First-principles data

| Compound | Space group | Functional | Result |
|---|---|---|---|
| MoW | C2/m | MACE-MPA-0 (machine-learned potential) | unit cell volume 253.7 Å³; number of formula units Z 8 |
| Ni2AgSb | Fm-3m | SCAN | unit-cell volume (Z = 4) 228.3 Å³; volume per atom 14.27 Å³ |
| Cu2O2Sr | I4_1/amd | hybrid DFT (HSE06) | cell volume V (Z = 4) 297.6 Å³; volume per atom 14.88 Å³ |
| LaSb2 | Cmce | DFT-PBEsol | volume of the unit cell 707.7 Å³; number of atoms in the cell 24; volume per atom 29.49 Å³ |